Calculated properties

Compound & Space group & Method & Result \\
\hline
SrCaIr2In8 & Pmm2 & LDA & volume of the unit cell 269.1 Å³; number of formula units Z 1 \\
willemite-II Si$_3$N$_4$ & - & LDA & volume of the unit cell (Z = 4) 264.4 Å³ \\
CrAu$_5$ & C2/m, #12 & PBEsol & volume of the unit cell (12 atoms) 202.2 Å³ \\
LaBiAl$_2$O$_6$ & P4$_2$/mcm, #132 & r2SCAN & volume of the unit cell (Z = 2) 215.9 Å³; volume per atom 10.79 Å³ \\
TaV$_2$Ni$_6$Mg$_3$ & Cmmm, #65 & r2SCAN+rVV10 & volume of the unit cell 309.5 Å³; number of formula units Z 2 \\
Al$_5$GaP$_5$As & P1, #1 & r2SCAN+D4+SOC & volume of the unit cell (Z = 1) 248.1 Å³ \\
Ho2MgGeO6 & P21/c & HSE06 & volume of the unit cell 215.8 Å³; number of formula units Z 2 \\
Ca$_2$BiI & R$\bar{3}$m, #166 & r2SCAN+rVV10 & volume of the unit cell (hexagonal axes) 421.2 Å³; number of formula units Z 3 \\
Li$_2$AuGa$_2$ & R$\bar{3}$m, #166 & r2SCAN & volume of the unit cell (hexagonal axes, 15 atoms) 221.7 Å³; volume per atom 14.78 Å³ \\
In$_4$NbMoS$_4$ & Pm, #6 & rev-vdW-DF2 & volume of the unit cell (10 atoms) 218.7 Å³ \\
Na$_2$WTcO$_6$ & P$\bar{1}$, #2 & r2SCAN+U & volume of the unit cell (Z = 1) 112.8 Å³ \\
L12 AgAu3 & Pm-3m & PBEsol & volume of the unit cell (Z = 1) 67.38 Å³ \\
NaBiSe$_2$ & R$\bar{3}$m, #166 & r2SCAN+rVV10 & volume of the unit cell (hexagonal axes) 316.6 Å³; number of atoms in the cell 12 \\
SrAlGaS$_4$ & I222, #23 & PBEsol & volume of the unit cell (Z = 2) 319.0 Å³ \\
Sc$_3$Au$_3$ZnSn$_2$ & Amm2, #38 & PET-MAD-S 1.6 (machine-learned potential) & volume of the unit cell 358.2 Å³; number of formula units Z 2 \\
BaNbS$_3$ & Pm$\bar{3}$m, #221 & r2SCAN+SOC & volume of the unit cell 116.0 Å³; number of atoms in the cell 5; volume per atom 23.20 Å³ \\
gamma-InSe & - & LDA & volume of the unit cell (hexagonal axes, 12 atoms) 338.5 Å³; volume per atom 28.21 Å³ \\
NiCN$_2$ & R$\bar{3}$m, #166 & MACE-MPA-0 (machine-learned potential) & volume of the unit cell (hexagonal axes) 116.1 Å³; number of formula units Z 3; volume per atom 9.674 Å³ \\
ScHfCu$_2$ & P4/mmm, #123 & r2SCAN & volume of the unit cell (Z = 1) 67.78 Å³ \\
MgFe$_2$ & P6$_3$/mmc, #194 & r2SCAN+rVV10 & volume of the unit cell (12 atoms) 172.1 Å³; volume per atom 14.34 Å³ \\
NiCuGaAl & F-43m & r2SCAN & volume of the unit cell (16 atoms) 197.1 Å³; volume per atom 12.32 Å³ \\
WSTe & R3m, #160 & LDA & volume of the unit cell (hexagonal axes, Z = 3) 182.1 Å³; volume per atom 20.23 Å³ \\
Sr2LaGaV2O9 & C2 & r2SCANh & volume of the unit cell (Z = 2) 345.3 Å³ \\
Cs$_2$CaSnO$_4$ & Pnma, #62 & r2SCAN & volume of the unit cell 697.6 Å³; number of formula units Z 4; volume per atom 21.80 Å³ \\
SrSnSe$_2$ & R$\bar{3}$m, #166 & PET-MAD-S 1.6 (machine-learned potential) & volume of the unit cell (hexagonal axes) 352.6 Å³; number of atoms in the cell 12 \\
Bi & Fm$\bar{3}$m, #225 & PBE+rVV10L & volume of the unit cell 124.9 Å³; number of atoms in the cell 4 \\
Ba$_2$AlGe$_2$ & Ibam, #72 & r2SCAN & volume of the unit cell (Z = 4) 643.4 Å³ \\
BaSrTeF$_2$ & P4/nmm, #129 & r2SCAN+rVV10 & volume of the unit cell 243.8 Å³; number of atoms in the cell 10 \\
nickeline (NiAs) & P63/mmc & PBE & volume of the unit cell 58.75 Å³; number of formula units Z 2; volume per atom 14.69 Å³ \\
double perovskite Ba$_2$MnMoO$_6$ & - & r2SCAN & volume of the unit cell (40 atoms) 548.0 Å³; volume per atom 13.70 Å³ \\
Li$_{10}$ZnSn$_4$Te$_5$Se$_9$ & R3, #146 & HSEsol & volume of the unit cell (hexagonal axes) 2330 Å³; number of atoms in the cell 87 \\
Cd$_3$ZnSe$_3$Te & Pmm2, #25 & Stillinger-Weber (force field) & volume of the unit cell 222.8 Å³; number of atoms in the cell 8 \\